[r2SCAN] hafnium tantalum cobalt silicide Hf2Ta4Co6Si [R-3m]: bulk modulus = 228 GPa
[r2SCAN] intermetallic ZrPd4Au4 [I4/mmm]: bulk modulus = 166 GPa
[r2SCAN] CsBa5Ta4Nb2O18 [P-6m2]: bulk modulus = 158 GPa
[r2SCAN] ZrP2S6 [P4_2/m]: bulk modulus = 25 GPa
[r2SCAN] intermetallic Sr2Rh [Fm-3m]: bulk modulus = 34 GPa
[r2SCAN] palladium bismuth antimonide Pd8BiSb2 [P-1]: bulk modulus = 142 GPa
[r2SCAN] La2YZrP4 [P2/m]: bulk modulus = 94 GPa
[r2SCAN+rVV10] titanium telluride Ti2Te3 [P2_1/m]: bulk modulus = 50 GPa
[PET-OMAD-S (machine-learned potential)] LaAgMg4In [P4/mmm]: bulk modulus = 46 GPa
[PET-OMat-S (machine-learned potential)] CoCuAuAgSn4 [Cm]: bulk modulus = 76 GPa
[PET-OMAD-S (machine-learned potential)] Nb4CN [I-4m2]: bulk modulus = 196 GPa
[r2SCAN+rVV10] NaInSn2 [P212121]: bulk modulus = 37 GPa